First-principles data

Compound, Symmetry, Theory, Remark, Result
monoclinic MoCuO₃F₂, #11, r²SCAN, -, % change in a per 1% change in cell volume 0.18; percent change in lattice parameter b per 1% change in volume 0.53; per cent change in c-axis length for a unit-cell volume change of 1 per cent 0.20
BaEuCu2P2, P-3m1, r²SCAN, -, cell volume per atom 21.3 Å³ per atom
tetragonal Fe₂EuBaO₅, #123, r2SCAN+U, "metallic, and in good metals electrons carry most of the heat", ratio of bulk to shear moduli (K/G) 1.87; longitudinal wave velocity 5.99 km s⁻¹; v_t 3.35 km s⁻¹; average speed of sound 3.73 km s⁻¹; Debye characteristic temperature 470 K; minimum lattice thermal conductivity 1.3 W/m-K
BaCaPb, Pnma, HSE, -, calculated band gap 0.58 eV